DFT results

Within DFT (PBEsol), rhombohedral Hf2PtNiGe2 [R3m] is found to have a lowest zone-center optical phonon frequency (negative if imaginary) of 87.13 cm^-1.